According to r2SCAN, KPt2P [P63/mmc] has a volume per atom of 23 Å3/atom.